{"compound": "La4 P1 S1 Te2", "space_group": "P2/m", "method": "DFT (PBEsol)", "volume of the conventional unit cell [Å³]": 231.4, "number of atoms in the cell": 8}
{"compound": "Bi2 O6 Se1", "space_group": "Ccce", "method": "r2SCAN+D4", "volume of the conventional unit cell [Å³]": 496.4, "number of atoms in the cell": 36}
{"compound": "Mg3Zn2HgO6", "space_group": "C2", "method": "PET-OMAD-S+D3(BJ) (machine-learned potential)", "volume of the conventional unit cell (Z = 2) [Å³]": 297.3, "volume per atom [Å³]": 12.39}
{"compound": "Cl6 Rb2 W1", "space_group": "Fm-3m", "method": "rSCAN", "volume of the conventional unit cell [Å³]": 978.5, "number of formula units Z": 4}
{"compound": "FePd2PtNi4", "space_group": "P4mm", "method": "DFT (r2SCAN)", "volume of the conventional unit cell (8 atoms) [Å³]": 100.5}
{"compound": "CaMg2S3", "space_group": "P-3m1", "method": "DFT (r2SCAN)", "volume of the conventional unit cell (6 atoms) [Å³]": 115.9, "volume per atom [Å³]": 19.31}
{"compound": "In1 Ir1 Li1 Nb1", "space_group": "F-43m", "method": "DFT (r2SCAN)", "volume of the conventional unit cell (Z = 4) [Å³]": 253.8}
{"compound": "Ge1 Mg1 P4 Si1 Zn1", "space_group": "I-4", "method": "PET-OMat-S (machine-learned potential)", "volume of the conventional unit cell (16 atoms) [Å³]": 334.4, "volume per atom [Å³]": 20.90}
{"compound": "C10H12F6NO2P", "space_group": "P-1", "method": "r2SCAN+rVV10", "volume of the conventional unit cell [Å³]": 584.3, "number of atoms in the cell": 64}
{"compound": "Ce2 N6 Re1 Ti1", "space_group": "P21/c", "method": "DFT (r2SCAN)", "volume of the conventional unit cell [Å³]": 237.0, "number of atoms in the cell": 20}
{"compound": "Ag1 Au1 Sn8", "space_group": "C222", "method": "PET-OMat-S (machine-learned potential)", "volume of the conventional unit cell (20 atoms) [Å³]": 530.0, "volume per atom [Å³]": 26.50}
{"compound": "LiMn2IO6", "space_group": "R3", "method": "hybrid DFT (HSE06)", "volume of the conventional unit cell (hexagonal axes) [Å³]": 349.6, "number of formula units Z": 3}
{"compound": "As2 Cs2 Hf1 O8", "space_group": "Pnma", "method": "DFT (r2SCAN)", "volume of the conventional unit cell (Z = 4) [Å³]": 1108}
{"compound": "C1 Hf2 N4", "space_group": "Immm", "method": "DFT (r2SCAN)", "volume of the conventional unit cell [Å³]": 206.1, "number of formula units Z": 2}
{"compound": "Mn3 Nb2 Si1", "space_group": "R-3m", "method": "WC", "volume of the conventional unit cell (hexagonal axes, Z = 3) [Å³]": 235.4}
{"compound": "Ta3Nb2C5", "space_group": "Cm", "method": "MACE-MPA-0 (machine-learned potential)", "volume of the conventional unit cell [Å³]": 234.4, "number of formula units Z": 2}